{"formula": "MoZnMg₂N₄ (112)", "sg": "I4̄2m", "case": "terminated by 3 N over Mg₂ZnMo, from the bulk band edges", "xc": "r²SCAN", "surface electron affinity [eV]": 4.4}
{"formula": "K2InPuCl8", "sg": "P2/m", "xc": "r2SCAN+rVV10", "sizes of spin moments (with spin-orbit coupling, Pu) [μB]": 4.52, "net spin moment (with spin-orbit coupling) [μB per formula unit]": 4.85}
{"formula": "IrAg2CuAl4", "sg": "P3m1", "case": "(11-20) surface, 8.4 Å film", "xc": "PET-OMat-S (machine-learned potential)", "remark": "doubtful: the cells may differ in a second way, such as a distortion that only some of them made, so their differences needn't come from the stated change", "surface energy [J/m2]": 1.1}
{"formula": "BiVWO6", "sg": "Pna21", "xc": "r2SCAN+U", "formation energy [eV/atom]": -2.1}
{"formula": "Lu6Zn23", "sg": "Fm-3m", "xc": "r²SCAN", "permittivity at 633 nm (ε1)": -6.1, "permittivity at 633 nm (ε2)": 25}
{"formula": "Ta₂S₃", "case": "(110) thin film, ≈11 Å thick, Ta → Mo substitution at the outermost Ta sites", "xc": "GGA-PBEsol", "mean distance to the nearest neighbour [Å]": 2.369, "height between the outermost atoms [Å]": 10.46, "distance from a replaced site to the nearest atom of the rest of the film [Å]": 2.216}
{"formula": "Fm-3m Al(110) on Pnma GdScO3(001)", "xc": "r2SCAN+rVV10", "remark": "this method failed a lab check: work of separation", "work of separation [J/m²]": 1.86}
{"formula": "Nb₂AgSe₄", "sg": "P3m1", "xc": "r2SCAN+rVV10", "density [g/cm³]": 6.79, "energy above competing phases [meV/atom]": 38, "cohesive energy [eV/atom]": 4.76, "states at Fermi level [per eV per atom]": 0.50}
{"formula": "Sn₂SrSe₄", "sg": "Pnma", "xc": "r2SCAN+rVV10", "nearest neighbours (Sn–Se) [Å]": 2.51, "nearest neighbours (Sr–Se) [Å]": 3.05}
{"formula": "PdNi₃", "sg": "I4/mmm", "xc": "r²SCAN", "unscreened plasma energy of free electrons [eV]": 7.03, "plasmonic quality −ε1/ε2 at 633 nm": 0.71, "sunlight absorbed by an opaque piece [%]": 25, "daylight through a 10 nm film [%]": 19, "width of hyperbolic range [eV]": 0.00, "mean interband ε2 from 800 to 2500 nm": 35}
{"formula": "Ra2HgF6", "sg": "Immm", "xc": "r²SCAN", "electron effective mass [m_e]": 0.69}
{"formula": "Pb₆SeS₃Te₂", "sg": "C2", "xc": "r²SCAN", "volume [Å³/atom]": 30}